DFT results

rocksaline MgMoN₂ by r2SCAN+SOC => cell volume 77.16 Å³, number of formula units Z 2
Mg₃Zn₂Ga₂ (space group Immm, #71) by r²SCAN => cell volume (Z = 2) 252.3 Å³